{"formula": "rock-salt ScAs", "sg": "Fm-3m", "xc": "DFT-PBE", "bulk modulus [GPa]": 86}